Computed values

According to r2SCAN, the (001) surface of Ti4IrAg (P4/mmm) (ending in half a plane of Ag over Ti) has a direction-averaged surface stress (tensile positive) of 2.1 N/m.
At the HSE06 level, Y₂Ge₂O₇ (yttrium pyrogermanate) (C2/m) (remark: doubtful: two programs disagree under PBEsol) shows a min. optical phonon freq. at Γ (imag. as negative) of 61.35 cm⁻¹.
At the r2SCAN+rVV10 with HSE06 band edges level, F incorporated on the O sublattice in NaBr·2H₂O (P2₁/c) (4e site (0.22, 0.01, 0.72)) shows a transition level ε(1+/1−) measured from the VBM of 2.66 eV and a transition level ε(1+/1−) measured down from the CBM of 3.08 eV.
According to r2SCAN, RuFe₄Mn (F-43m) has a saturation magnetic polarisation J_s of 1.12 T and a degree of spin polarisation at the Fermi energy of -59 %.
At the r2SCAN+rVV10 level, C8H12N2O4S2Zn (P21) shows an elastic constant C11 of 24.9 GPa, an elastic constant C12 of 8.9 GPa, an elastic constant C13 of 13.8 GPa, an elastic constant C22 of 34.9 GPa, an elastic constant C23 of 23.2 GPa and an elastic constant C33 of 34.9 GPa.
At the r2SCAN with HSE06 band edges level, interstitial Li in HoLi₃Sb₂ (P-3m1) (remark: 4f levels left out) shows a transition level ε(1+/0) measured from the VBM of 0.13 eV and a transition level ε(1+/0) measured down from the CBM of 0.01 eV.
According to r2SCAN, a neutral Ti monovacancy in SnTi₃O₈ (Immm) (4f position, fractional coordinates 0.25, 0.5, 0, Ti-rich chemical potential) has a formation energy of the unrelaxed defect of 17.69 eV and a total magnetic moment change ΔM of 2 μ_B.
At the r2SCAN+rVV10 level, a two-dimensional (2D) nanosheet of ZnSnS₂ shows a calculated E_g^dir of 1.424 eV.